| compound | space group | case | theory | result |
|---|---|---|---|---|
| NbAu2 | P6/mmm | - | r²SCAN | unscreened plasma energy of free electrons 4.66 eV; least unscreened plasma energy over polarisations 3.02 eV; lowest plasmon 11.64 eV; plasmonic quality −ε1/ε2 at 633 nm 0.20; sunlight absorbed by an opaque piece 39 %; daylight through a 10 nm film 14 % |
| AcZnAsO | P4/nmm | (101) surface, 3.8 Å film | r²SCAN | surface electron affinity 2.02 eV |
| cubic AgCo6Sc12 | Im-3, cubic | - | r²SCAN | field gradient Vzz (Sc) -2.00 ×10²¹ V/m²; field gradient's asymmetry (Sc) 0.50; quadrupole coupling size (Sc) 10.6 MHz; highest NQR line (Sc) 2.22 MHz; field gradient Vzz (Co) 5.02 ×10²¹ V/m²; field gradient's asymmetry (Co) 0.56 |
| AgGa5Al4 | C2/m | - | r²SCAN | elastic constant (C44) 22.4 GPa; elastic constant (C55) 26.3 GPa; elastic constant (C66) 16.4 GPa; elastic constant (C15) 7.3 GPa; elastic constant (C25) 6.4 GPa; elastic constant (C35) 1.2 GPa |